DFT results

| compound | space group | case | functional | result |
|---|---|---|---|---|
| B0.969In0.031P | F-43m | random alloy | r2SCAN meta-GGA | energy of mixing 58.8 meV atom⁻¹; regular-solution coefficient of the mixing energy 3.946 eV per shared site; density 3.11 g/cm3; excess volume relative to Vegard's law 0.1 % |
| AgAl(Te0.104S0.896)2 | I-42d | random alloy | r2SCAN+rVV10 | energy of mixing 15.9 meV atom⁻¹; regular-solution coefficient of the mixing energy 0.341 eV per shared site; density 4.17 g/cm3; excess volume relative to Vegard's law -0.2 % |
| W0.65V0.35S2 | R3m | random alloy | r2SCAN+rVV10 | energy of mixing 14.4 meV atom⁻¹; regular-solution coefficient of the mixing energy 0.190 eV per shared site; density 6.28 g/cm3; excess volume relative to Vegard's law -1.1 % |
| Gd1.75La0.25CuO4 | I4/mmm | random alloy | r2SCAN meta-GGA | energy of mixing 1.5 meV atom⁻¹; regular-solution coefficient of the mixing energy 0.049 eV per shared site; net spin magnetization 0.00 μB per atom; density 7.95 g/cm3; excess volume relative to Vegard's law 0.8 % |
| Pb0.938Ni0.062S | Fm-3m | random alloy | r2SCAN+rVV10 | energy of mixing 35.4 meV atom⁻¹; regular-solution coefficient of the mixing energy 1.208 eV per shared site; net spin magnetization 0.00 μB per atom; density 7.41 g/cm3; excess volume relative to Vegard's law 1.9 % |
| In0.867Y0.133N | P63mc | random alloy | r2SCAN meta-GGA | energy of mixing 25.7 meV atom⁻¹; regular-solution coefficient of the mixing energy 0.445 eV per shared site; density 6.54 g/cm3; excess volume relative to Vegard's law 0.4 % |
| Sn0.25Ir0.75O2 | P42/mnm | random alloy | r2SCAN meta-GGA | energy of mixing 42.1 meV atom⁻¹; regular-solution coefficient of the mixing energy 0.674 eV per shared site; density 10.36 g/cm3; excess volume relative to Vegard's law 0.3 % |
| Sr3Si0.625Ge0.375O | Pnma | random alloy | r2SCAN+rVV10 | energy of mixing 0.0 meV atom⁻¹; regular-solution coefficient of the mixing energy 0.000 eV per shared site; density 4.24 g/cm3; excess volume relative to Vegard's law 0.0 % |
| Sn0.75Pt0.25O2 | P42/mnm | random alloy | r2SCAN meta-GGA | energy of mixing 1.9 meV atom⁻¹; regular-solution coefficient of the mixing energy 0.030 eV per shared site; net spin magnetization 0.00 μB per atom; density 7.97 g/cm3; excess volume relative to Vegard's law 0.1 % |
| Sr0.5Ba0.5Gd2O4 | Pnma | random alloy | r2SCAN meta-GGA | energy of mixing 4.4 meV atom⁻¹; regular-solution coefficient of the mixing energy 0.124 eV per shared site; net spin magnetization 0.00 μB per atom; density 7.43 g/cm3; excess volume relative to Vegard's law 0.2 % |
| Ti2InN0.25C0.75 | P63/mmc | random alloy | r2SCAN meta-GGA | energy of mixing -13.1 meV atom⁻¹; regular-solution coefficient of the mixing energy -0.281 eV per shared site; density 6.25 g/cm3; excess volume relative to Vegard's law 0.0 % |